With r2SCAN meta-GGA, we obtain for BaSr2Au4 [Immm, #71] a unit-cell volume (14 atoms) of 408.0 Å³.

Calculations on SrLaPt2P2 [P-3m1, #164] with MACE-MPA-0 (machine-learned potential) yield a cell volume V of 130.2 Å³ and a number of formula units Z of 1.

With r2SCAN meta-GGA, we obtain for K3PS4 [Pnma, #62] a volume of the conventional unit cell of 870.4 Å³, a number of formula units Z of 4 and a volume per atom of 27.20 Å³.

With DFT-LDA, we obtain for SnGe3I8 [R-3m, #166] a conventional cell volume (hexagonal axes) of 1245 Å³ and a number of formula units Z of 3.

With vdW-DF-C09, we obtain for InSb3Se6 [R3m] a unit cell volume (hexagonal axes) of 795.5 Å³ and a number of atoms in the cell of 30.

With r2SCAN+rVV10, we obtain for Cs12Ag5CuGeTa5Te5S19 [P1, #1] a cell volume V (48 atoms) of 1602 Å³ and a volume per atom of 33.37 Å³.

Calculations on GeNb2Te4 [P2_1/c, #14] with r2SCAN+rVV10 yield a unit cell volume of 740.0 Å³, a number of atoms in the cell of 28 and a volume per atom of 26.43 Å³.

With r2SCAN meta-GGA, we obtain for Sc6Nb3C8 [P-1, #2] a unit cell volume (17 atoms) of 219.6 Å³.

Calculations on A15 V3Ni with PET-OMAD-S (machine-learned potential) yield a cell volume V of 97.51 Å³ and a number of formula units Z of 2.

Calculations on Ra2Cr2OSe2F2 [I4/mmm] with r2SCAN meta-GGA yield a conventional cell volume (18 atoms) of 367.7 Å³ and a volume per atom of 20.43 Å³.

With r2SCAN+rVV10, we obtain for LiLaBiSb [Cmcm, #63] a unit cell volume (Z = 4) of 441.9 Å³.

Calculations on K3Ba4Mn12Ga4As16 [P-3m1] with r2SCAN meta-GGA yield a conventional cell volume (39 atoms) of 970.7 Å³.

With DFT (PBEsol), we obtain for CaPb2Te3 [Immm, #71] (remark: doubtful: it relaxed to a cell whose proportions differ from the given one's by over 8%) a volume of the conventional unit cell of 394.6 Å³, a number of formula units Z of 2 and a volume per atom of 32.88 Å³.

With r2SCAN meta-GGA, we obtain for Li2SrRh [Pmmn] a unit cell volume of 165.8 Å³ and a number of atoms in the cell of 8.

Calculations on CrSi [P213] with r2SCAN meta-GGA yield a unit cell volume (8 atoms) of 98.64 Å³.

With HSE06 hybrid DFT, we obtain for PtCu5 [P4/mmm, #123] a volume of the conventional unit cell (Z = 1) of 75.35 Å³.